DFT results

crystal	symmetry	functional	result
TiAs	F-43m	DFT (r2SCAN)	conventional cell volume 189.0 Å³; number of atoms in the cell 8
LiAlSnPbO6	R3	AM05	conventional cell volume (hexagonal axes) 341.2 Å³; number of formula units Z 3
NbMo2	#227	hybrid DFT (HSE06)	conventional cell volume (24 atoms) 404.7 Å³
wurtzite AlAs	-	DFT (r2SCAN)	conventional cell volume (Z = 2) 91.50 Å³
AlCu	#123	DFT (PBEsol)	conventional cell volume (2 atoms) 26.12 Å³
Ta2AsP	#44	PET-OMat-S (machine-learned potential)	conventional cell volume 133.9 Å³; number of formula units Z 2
CuPt-type PdAg	-	r2SCAN+D3(BJ)-ATM	conventional cell volume (hexagonal axes) 94.67 Å³; number of formula units Z 3; volume per atom 15.78 Å³
Ba2TiZrO6	#225	SevenNet-l3i5 (machine-learned potential)	conventional cell volume 568.0 Å³; number of formula units Z 4; volume per atom 14.20 Å³